Calculated properties

Crystal; Symmetry; System; Functional; Remark; Result
Cu₃WO₆; Pa3̄; gap: HSE06, wavelength: 193, period: 100, width: 30, height: 150; an index that was given by hand; a lower bound, with an index that was given by hand; wire-grid extinction ratio at 193 nm 64.4 dB
La₂MgFeO₆; C2/m; gap: own, wavelength: 193, period: 100, width: 30, height: 150; Meep, on r2SCAN; -; "wire-grid extinction ratio at 193 nm 32.0 dB; wire-grid transmittance at 193 nm 30 %"
YBiTe; P4/nmm; -; Meep, on r2SCAN+rVV10; -; "wire-grid extinction ratio at 193 nm 15.0 dB; wire-grid transmittance at 193 nm 29 %"
CaSe₂; Pa3̄; -; Meep, on r2SCAN with the gap of HSE06; -; "wire-grid extinction ratio at 193 nm 34.4 dB; wire-grid transmittance at 193 nm 29 %"